Calculated properties

Within r²SCAN, CdP2O6 (space group C2/c) is found to have a specific heat capacity at constant volume c_V (T = 298 K) of 0.537 kJ/(kg K).

Within r²SCAN, BiMgO(PO4) (space group P21/c) is found to have a specific heat capacity at constant volume c_V (T = 298 K) of 0.405 kJ/(kg K).

Within r²SCAN, the holmium mercury oxide Ho2HgO4 (space group C2/m) is found to have a specific heat capacity at constant volume c_V (T = 298 K) of 0.242 kJ/(kg K).

CdIn4I6 (space group P4/mnc) was studied in r2SCAN+rVV10, where its specific heat capacity at constant volume c_V (T = 298 K) equals 0.204 kJ/(kg K).

Within r²SCAN, BiMgO(AsO4) (space group P-1) is found to have a specific heat capacity at constant volume c_V (T = 298 K) of 0.383 kJ/(kg K).

Be(OH)2 (space group P212121) was studied in r²SCAN, where its specific heat capacity at constant volume c_V (T = 298 K) equals 1.30 kJ/(kg K).

Within r²SCAN, the strontium gallium sulfide Sr2Ga2S5 (space group Pbca) is found to have a specific heat capacity at constant volume c_V (T = 298 K) of 0.432 kJ/(kg K).

the tantalum niobium oxide TaNbO5 (space group Cc) was studied in r²SCAN, where its specific heat capacity at constant volume c_V (T = 298 K) equals 0.370 kJ/(kg K).

Within r²SCAN, the silver iridium fluoride AgIrF5 (space group C2/c) is found to have a specific heat capacity at constant volume c_V (T = 298 K) of 0.371 kJ/(kg K).

the lithium ruthenium technetium oxide Li4RuTcO6 (space group C2) was studied in r²SCAN, where its specific heat capacity at constant volume c_V (T = 298 K) equals 0.696 kJ/(kg K).

Within r2SCAN+rVV10, the sodium gallium chloride NaGaCl4 (space group P212121) is found to have a specific heat capacity at constant volume c_V (T = 298 K) of 0.593 kJ/(kg K).

Within r2SCAN+rVV10, K2Sb4S7 (space group C2/c) is found to have a specific heat capacity at constant volume c_V (T = 298 K) of 0.383 kJ/(kg K).

ordered Ba0.5Ca1.5Ge (space group Pmc21) was studied in r²SCAN, where its specific heat capacity at constant volume c_V (T = 298 K) equals 0.359 kJ/(kg K).

KSbB2O6 (space group Cc) was studied in r²SCAN, where its specific heat capacity at constant volume c_V (T = 298 K) equals 0.568 kJ/(kg K).

Within r²SCAN, the neodymium vanadium oxide NdVO4 (space group I41/amd) is found to have a specific heat capacity at constant volume c_V (T = 298 K) of 0.431 kJ/(kg K).

NaCrSi2O6 pyroxene was studied in r2SCAN+U, where its specific heat capacity at constant volume c_V (T = 298 K) equals 0.718 kJ/(kg K).

Within r²SCAN, Mg2GeSe4 (space group Pnma) is found to have a specific heat capacity at constant volume c_V (T = 298 K) of 0.374 kJ/(kg K).

Ca3GaAs3 (space group Pnma) was studied in r²SCAN, where its specific heat capacity at constant volume c_V (T = 298 K) equals 0.400 kJ/(kg K).

C6H8MnO4S2 (space group P21212) was studied in r2SCAN+rVV10, where its specific heat capacity at constant volume c_V (T = 298 K) equals 0.876 kJ/(kg K).

Within r²SCAN, the lanthanum titanium oxide La2Ti4O11 (space group C2/c) is found to have a specific heat capacity at constant volume c_V (T = 298 K) of 0.498 kJ/(kg K).

Al2SiSe (space group I-42d) was studied in r²SCAN, where its specific heat capacity at constant volume c_V (T = 298 K) equals 0.538 kJ/(kg K).

Within r2SCAN+rVV10, Nd4S3Br6 (space group C2/c) is found to have a specific heat capacity at constant volume c_V (T = 298 K) of 0.269 kJ/(kg K).

the rubidium holmium oxide RbHoO2 (space group R-3m) was studied in r²SCAN, where its specific heat capacity at constant volume c_V (T = 298 K) equals 0.308 kJ/(kg K).

the thallium chromium molybdenum oxide TlCrMo2O8 (space group Pnma) was studied in r2SCAN+U, where its specific heat capacity at constant volume c_V (T = 298 K) equals 0.390 kJ/(kg K).

CaMn(BO3)2 (space group R-3) was studied in r2SCAN+U, where its specific heat capacity at constant volume c_V (T = 298 K) equals 0.721 kJ/(kg K).

ordered Mg0.8Cd0.2S (space group P3m1) was studied in r²SCAN, where its specific heat capacity at constant volume c_V (T = 298 K) equals 0.598 kJ/(kg K).

Within r²SCAN, RbHSO4 (space group P21/c) is found to have a specific heat capacity at constant volume c_V (T = 298 K) of 0.583 kJ/(kg K).

BPS4 (space group I222) was studied in r2SCAN+rVV10, where its specific heat capacity at constant volume c_V (T = 298 K) equals 0.676 kJ/(kg K).

Within r2SCAN+U, MgNiGeO4 (space group Imma) is found to have a specific heat capacity at constant volume c_V (T = 298 K) of 0.575 kJ/(kg K).

NaI·2H2O (space group P-1) was studied in r2SCAN+rVV10, where its specific heat capacity at constant volume c_V (T = 298 K) equals 0.679 kJ/(kg K).

the barium yttrium telluride BaY2Te4 (space group Pnma) was studied in r2SCAN+rVV10, where its specific heat capacity at constant volume c_V (T = 298 K) equals 0.207 kJ/(kg K).

Y2TeO6 (space group P212121) was studied in r²SCAN, where its specific heat capacity at constant volume c_V (T = 298 K) equals 0.420 kJ/(kg K).